Crystal & Space group & System & Theory & Remark & Result & experiment \\
\hline
Al1 Zn3 & R$\bar{3}$m, rhombohedral & -3% biaxial strain in the (0001) plane & r2SCAN-L & doubtful: the k-mesh, or the interpolation on it, may be too coarse & energy relative to the unstrained cell 2.303 meV/atom; mean in-plane stress, positive in tension -0.243 GPa & - \\
In1 La1 S3 & P2$_1$/m, monoclinic & at 300 K & r2SCAN+rVV10 & - & cubic forces at classical thermal displacements percent of harmonic 19; four phonon percent of heat carrying phonons scattering 7; tunnelling percent of conductivity 7 & - \\
La$_2$Si$_2$O$_7$ (011) (P2$_1$/c)/TlCl (100) (Pm$\bar{3}$m) interface & - & - & r2SCAN+rVV10 & - & work of separation 0.98 J/m²; shortest distance across 2.55 Å; interface dipole -0.98 eV & - \\
As2 Be1 Si1 & Pna2$_1$, orthorhombic & - & HSE06 & - & lowest optical phonon at the zone centre (negative if imaginary) 89.96 cm⁻¹ & - \\
(10$\bar{1}$2) cinnabar-type cadmium telluride surface & - & - & r2SCAN+rVV10 & - & surface semilocal electron affinity 4.69 eV; surface semilocal ionisation energy 5.46 eV & CdTe (F-43m): surface ionisation energy = 5.7 eV; CdTe (zinc blende, F-43m): surface electron affinity = 4.28 eV (300 K) \\
Br8 H2 Np1 Tl1 & P$\bar{1}$, triclinic & - & r2SCAN+rVV10 & - & volume 31.5 Å³ per atom & - \\
Ag1 Au1 Zr1 & I4mm, tetragonal & - & AM05 & - & theoretical band gap 0.00 eV & - \\
Pr3UO6Cl3 & P63/m & at 600 K & r2SCAN & - & median speed (heat carriers along the worst direction) 1.9 km/s; median lifetime (heat carriers along the worst direction) 3.4 ps & - \\
MgTiIrZn & F-43m & - & optPBE-vdW & - & lowest optical phonon at the zone centre (negative if imaginary) 106.4 cm⁻¹ & - \\
Ba1 Ge7 Lu6 O24 & P2$_1$/m, monoclinic & - & r2SCAN & - & electronic permittivity 3.35; ionic permittivity 6.92; refractive index 1.83; birefringence 0.022; reflectance below the gap 0.086; electronic polarisability 55.0 Å³ per formula unit & - \\
BaGeSiS4 & P21/m & As on Ge's site, in the growth that favours it most & r2SCAN+rVV10 with HSE06 band edges & further charges may be stable & formation energy with Fermi level in mid gap 1.34 eV & - \\
perovskite-type Sc$_3$InB & - & - & r2SCAN & - & electrons per atom (filled shells, B 2p) 2.8; band centre from the Fermi level (filled shells, B 2p) -1.23 eV & - \\
CaMgZnGa2 & I-4m2 & - & r2SCAN & - & mean Bader basin volume (Ca) 15.0 Å³; mean Bader basin volume (Mg) 7.0 Å³; mean Bader basin volume (Zn) 22.0 Å³; mean Bader basin volume (Ga) 29.1 Å³ & - \\
Ni9CuAl2 & P4/mmm & - & r2SCAN & - & states at the Fermi level per eV per atom of its element (Ni 3d) 0.69; states at the Fermi level per eV per atom of its element (Cu 3d) 0.34; states at the Fermi level per eV per atom of its element (Al 3p) 0.15 & - \\
Ba3 C3 Ir1 N3 & P6$_3$/m, hexagonal & - & r2SCAN & - & net moment 0.00 μB per atom & - \\
As1 Co1 Mn1 O6 & C2/c, monoclinic & - & r2SCAN+U & - & vibrational free energy (50 K) 80 meV/atom; vibrational free energy (100 K) 79 meV/atom; vibrational free energy (200 K) 74 meV/atom; vibrational free energy (298 K) 63 meV/atom; vibrational free energy (600 K) -5 meV/atom; vibrational free energy (1000 K) -150 meV/atom & - \\